Simulation summary

Formula	Functional	Remark	Effective work function [eV]
interface between crystalline Mo3TiN4 and Al2O3, with 2 O/nm² at the interface	r2SCAN meta-GGA	a learned potential made the glass; this method failed its lab check	4.279